Calculated properties

At the r²SCAN level, Co3NiSi8 (Cmmm) shows a conventional cell volume of 301.7 Å³ and a number of formula units Z of 2.

At the GGA-PBEsol level, Cd2Si2AsP3 (C2) shows a volume of the unit cell of 344.8 Å³ and a number of formula units Z of 2.

At the revPBE level, B20 CoSi shows a cell volume V (Z = 4) of 88.16 Å³.

According to MACE-MPA-0 (machine-learned potential), Os2PO5 (I41/amd) has a cell volume (Z = 4) of 381.3 Å³ and a volume per atom of 11.92 Å³.

At the GGA-PBE level, Ge2ZrNbO6 (Amm2) shows a unit cell volume (20 atoms) of 282.5 Å³ and a volume per atom of 14.13 Å³.

At the r²SCAN level, AcIr3Zn2 (P6/mmm) shows a unit-cell volume of 107.3 Å³ and a number of atoms in the cell of 6.

According to GGA-PBEsol, BaPd3Pt2 (P6/mmm) has a conventional cell volume (Z = 1) of 113.4 Å³ and a volume per atom of 18.90 Å³.

At the r²SCANh level, ScAlN2 (P-4m2) shows a unit cell volume of 49.35 Å³ and a number of atoms in the cell of 4.

According to r²SCAN, Cd4Bi2O (I4/mmm) has a volume of the unit cell of 333.8 Å³ and a number of atoms in the cell of 14.

At the r²SCAN-L level, TiPt4Cu (F-43m) shows a unit-cell volume of 397.5 Å³, a number of atoms in the cell of 24 and a volume per atom of 16.56 Å³.

According to DFT-LDA, InZr2Ti (P4/mmm) has a unit cell volume (Z = 1) of 80.23 Å³.

At the GGA-PBEsol level, HoAu2Si2 (I4/mmm) shows a cell volume (Z = 2) of 178.6 Å³.

At the r²SCAN level, CaTaO3 (Imma) shows a volume of the conventional unit cell of 246.4 Å³ and a number of formula units Z of 4.

At the r²SCAN level, WCu3 (Pmm2) shows a volume of the conventional unit cell (Z = 1) of 51.09 Å³ and a volume per atom of 12.77 Å³.

According to PET-MAD-S 1.6 (machine-learned potential), PtAgCuAl (Pmmm) has a cell volume (Z = 1) of 57.73 Å³.

According to r²SCAN+rVV10, Pd3I2O12 (C2) has a unit-cell volume of 417.5 Å³ and a number of atoms in the cell of 34.